Calculated properties

- cuprostibite (dicopper antimonide): DFT (r2SCAN) square root of the c-axis mean-square displacement (MSD) of Cu at 298 K 0.101 angstrom, rms vibrational amplitude of copper in a direction perpendicular to c at 298 K 0.113 angstrom, square root of the c-axis mean-square displacement (MSD) of Sb at 298 K 0.085 angstrom, rms vibrational amplitude of antimony in a direction perpendicular to c at 298 K 0.094 angstrom
- V$_{4}$Ba$_{3}$O$_{13}$ [C2/c, #15]: DFT (r2SCAN) rms displacement u$_{rms}$ of O along [100] at T = 298 K 0.150 angstrom, u$_{rms}$(O) along b at 298 K 0.140 angstrom, square root of the c-axis mean-square displacement (MSD) of O at 298 K 0.151 angstrom
- alpha-beryllium oxide: DFT (r2SCAN) square root of the c-axis mean-square displacement (MSD) of Be at 298 K 0.064 angstrom, rms vibrational amplitude of beryllium in a direction perpendicular to c at 298 K 0.063 angstrom, square root of the c-axis mean-square displacement (MSD) of O at 298 K 0.055 angstrom, rms vibrational amplitude of oxygen in a direction perpendicular to c at 298 K 0.055 angstrom
- strontium copper oxychloride (Sr$_{2}$CuO$_{2}$Cl$_{2}$) [I4/mmm, #139]: DFT (r2SCAN) square root of the c-axis mean-square displacement (MSD) of Cl at 298 K 0.106 angstrom, rms vibrational amplitude of chlorine in a direction perpendicular to c at 298 K 0.103 angstrom
- CdZnSeS [R3m]: DFT (r2SCAN) square root of the c-axis mean-square displacement (MSD) of S at 298 K 0.109 angstrom, rms vibrational amplitude of sulfur in a direction perpendicular to c at 298 K 0.102 angstrom
- KFeS2 [C2/c]: DFT (r2SCAN) rms displacement u$_{rms}$ of S along [100] at T = 298 K 0.145 angstrom, u$_{rms}$(S) along b at 298 K 0.149 angstrom, square root of the c-axis mean-square displacement (MSD) of S at 298 K 0.123 angstrom
- Mn$_{2}$MoP$_{12}$ [C2/c, #15]: DFT (r2SCAN) rms displacement u$_{rms}$ of Mo along [100] at T = 298 K 0.047 angstrom, u$_{rms}$(Mo) along b at 298 K 0.047 angstrom, square root of the c-axis mean-square displacement (MSD) of Mo at 298 K 0.049 angstrom, rms displacement u$_{rms}$ of Mn along [100] at T = 298 K 0.048 angstrom, u$_{rms}$(Mn) along b at 298 K 0.048 angstrom, square root of the c-axis mean-square displacement (MSD) of Mn at 298 K 0.048 angstrom